Computed values

ordered Rb2MgSn0.5Si0.5 in Amm2, orthorhombic by DFT-PBEsol => volume of the unit cell 629.3 Å³, number of atoms in the cell 16, volume per atom 39.33 Å³
Nb3N in P-6m2, hexagonal by PET-MAD-S 1.6 (machine-learned potential) => volume of the unit cell 59.31 Å³, number of formula units Z 1, volume per atom 14.83 Å³
SnGePb3 in R3m, rhombohedral by PET-OMat-S (machine-learned potential) => volume of the unit cell (hexagonal axes) 1142 Å³, number of formula units Z 6
TaNi5 in Cmmm by DFT-PBEsol => volume of the unit cell (Z = 2) 136.8 Å³
Sc2InAl2N5 in R-3m by LAK => volume of the unit cell (hexagonal axes) 318.0 Å³, number of atoms in the cell 30
SnNb3 in Pm-3m, cubic by DFT-PBEsol => volume of the unit cell 72.50 Å³, number of atoms in the cell 4, volume per atom 18.13 Å³
HgAg3 in Pm-3m, cubic by revPBE => volume of the unit cell (Z = 1) 76.71 Å³
Cd3S2Se in I-4m2, tetragonal by DFT-PBEsol => volume of the unit cell 311.1 Å³, number of atoms in the cell 12, volume per atom 25.93 Å³
Mg2SeTe in P3m1, trigonal by MACE-MPA-0+D3(BJ) (machine-learned potential) => volume of the unit cell 117.9 Å³, number of formula units Z 1, volume per atom 29.48 Å³
PtAcSb in F-43m, cubic by optB86b-vdW => volume of the unit cell 343.9 Å³, number of formula units Z 4, volume per atom 28.66 Å³
CdZnGe2O6 in R3, rhombohedral by MACE-MPA-0 (machine-learned potential) => volume of the unit cell (hexagonal axes) 334.2 Å³, number of formula units Z 3
Ba2HoInSe5 in Cmc21 by r2SCAN+rVV10 => volume of the unit cell (Z = 4) 1064 Å³
FeCrNb2 in P4/mmm, tetragonal by SevenNet-0 (machine-learned potential) => volume of the unit cell 57.45 Å³, number of formula units Z 1
MgTiFe4 in F-43m by EAM (force field) => volume of the unit cell 337.6 Å³, number of atoms in the cell 24
SnPtTe in Pbca, orthorhombic by r2SCAN+rVV10 => volume of the unit cell (24 atoms) 564.2 Å³, volume per atom 23.51 Å³
ReBa2KO6 in P21/c, monoclinic by DFT-r2SCAN => volume of the unit cell (Z = 2) 326.2 Å³
ordered Sc0.5In0.5Zr2N3 in C2/m, monoclinic by DFT-PBEsol => volume of the unit cell (24 atoms) 284.4 Å³
ferroelectric orthorhombic HfO2 by MACE-MPA-0+D3(BJ) (machine-learned potential) => volume of the unit cell (Z = 4) 132.8 Å³
ScInAlN3 in P3m1 by DFT-PBEsol => volume of the unit cell 64.25 Å³, number of formula units Z 1
Y8Ge3Se5 in R-3m, rhombohedral by DFT-PBEsol => volume of the unit cell (hexagonal axes, 48 atoms) 1142 Å³
Sn2HfC3 in P3m1, trigonal by DFT-PBEsol => volume of the unit cell (6 atoms) 95.08 Å³, volume per atom 15.85 Å³
Ni6Sc2Si in C2/m, monoclinic by DFT-r2SCAN => volume of the unit cell (18 atoms) 231.2 Å³
Hf3Zr2N5 in R-3m by DFT (LDA) => volume of the unit cell (hexagonal axes, 30 atoms) 339.6 Å³
PdCaBa in P21/m, monoclinic by HISS => volume of the unit cell 232.6 Å³, number of formula units Z 2